GGA-PBEsol predicts that Y2S3 in Fddd has a conventional cell volume of 2008 Å³, a number of atoms in the cell of 80 and a volume per atom of 25.10 Å³. r2SCAN meta-GGA predicts that Zr2TiSi2 in P4/mbm has a cell volume of 177.7 Å³, a number of formula units Z of 2 and a volume per atom of 17.77 Å³. MS2 gives FeB-type LaSi in Pnma a conventional cell volume of 201.8 Å³, a number of atoms in the cell of 8 and a volume per atom of 25.22 Å³. MACE-MPA-0 (machine-learned potential) predicts that In3AsSb2 in Imm2 has a conventional cell volume of 407.2 Å³ and a number of formula units Z of 2. r2SCAN meta-GGA gives Be2PdS3 in Imm2 a unit-cell volume (12 atoms) of 191.6 Å³. HSE12s predicts that NaSr2AsO in P4/mmm has a conventional cell volume (Z = 1) of 112.8 Å³ and a volume per atom of 22.55 Å³. DFT-LDA gives PbSnSe2 in Cm a unit cell volume of 222.5 Å³, a number of atoms in the cell of 8 and a volume per atom of 27.82 Å³. MS2 gives Li2Ge2Se3 in C2/m a cell volume of 323.1 Å³, a number of atoms in the cell of 14 and a volume per atom of 23.08 Å³. GGA-PBE gives MnZn4S5 in P3m1 a volume of the unit cell (20 atoms) of 412.2 Å³. MACE-MPA-0 (machine-learned potential) gives Ba2LaIrO6 in R-3 a cell volume V (hexagonal axes, 30 atoms) of 485.9 Å³. r²SCAN+rVV10 gives Ba4P2S in I-42d a unit cell volume of 906.1 Å³, a number of formula units Z of 4 and a volume per atom of 32.36 Å³. r²SCAN+rVV10 gives Fe2OBr4 in C2/m a unit cell volume of 399.4 Å³ and a number of formula units Z of 2. r²SCAN+rVV10 predicts that C22H13F in P21 has a conventional cell volume (Z = 2) of 666.0 Å³ and a volume per atom of 9.250 Å³. r²SCAN+SOC gives Sc6BiAs2Se3 in C2/m a cell volume V (24 atoms) of 515.7 Å³. r²SCAN+rVV10 gives Na2BaSb2 in I4/mmm a unit cell volume of 323.6 Å³, a number of formula units Z of 2 and a volume per atom of 32.36 Å³. r2SCAN meta-GGA gives W2Ga2Al2Si in C2/m a unit cell volume (14 atoms) of 205.7 Å³.